DFT results

When Au2SnSb2 [R-3m] is calculated with r2SCAN+D3(BJ), the unit cell volume (hexagonal axes, Z = 3) is 354.1 Å³.

We ran DFT-PBE on B2 TiRu [Pm-3m] and found that its cell volume is 29.29 Å³ and its number of atoms in the cell is 2.

When AuHg3O2 (gold mercury oxide) [Pmma, #51] is calculated with PBE+D3(BJ), the unit cell volume (Z = 2) is 225.8 Å³.

We ran r2SCANh on Ag2HgGeTe3S [Cm, #8] and found that its unit-cell volume (16 atoms) is 475.7 Å³ and its volume per atom is 29.73 Å³.

We ran DFT-PBEsol on zirconium(IV) sulfide [Fm-3m, #225] and found that its volume of the conventional unit cell is 236.7 Å³ and its number of atoms in the cell is 12.

When the V-Cd compound VCd3 [Pm-3m, #221] is calculated with DFT-r2SCAN, the unit cell volume is 78.98 Å³ and the number of formula units Z is 1.

We ran DFT-r2SCAN on Pb2GaNbO6 (lead gallium niobium oxide) [I4/m, #87] and found that its unit-cell volume (Z = 2) is 250.2 Å³.

We ran WC on MgZn3S2Te2 [Pm, #6] and found that its unit-cell volume is 192.5 Å³, its number of formula units Z is 1 and its volume per atom is 24.06 Å³.

When Na2BrF [P4/mmm, #123] is calculated with DFT-PBE, the cell volume V is 85.99 Å³, the number of formula units Z is 1 and the volume per atom is 21.50 Å³.

When lanthanum oxyselenide [Amm2, #38] is calculated with DFT-PBE, the unit-cell volume is 228.2 Å³ and the number of atoms in the cell is 10.

We ran DFT-HSE06 on NaLiMo2O4 (sodium lithium molybdenum oxide) [C2/m, #12] and found that its unit-cell volume is 156.2 Å³ and its number of formula units Z is 2.

We ran optB88-vdW on PbSnSSe [P2/m, #10] and found that its cell volume V is 219.4 Å³ and its number of atoms in the cell is 8.

When the Pt-Au-Cu-Pd compound Pt2AuCuPd4 [I4/mmm, #139] is calculated with EAM (force field), the cell volume V (16 atoms) is 233.1 Å³ and the volume per atom is 14.57 Å³.

We ran DFT-r2SCAN on Ti2FeCd2 [I4/mmm] and found that its unit-cell volume is 171.6 Å³ and its number of atoms in the cell is 10.

We ran DFT (LDA) on Fe3SSe2 [P4/nmm] and found that its volume of the conventional unit cell is 194.9 Å³, its number of atoms in the cell is 12 and its volume per atom is 16.24 Å³.

We ran DFT (LDA) on NbNH [Pmn21] and found that its unit cell volume (Z = 2) is 54.55 Å³.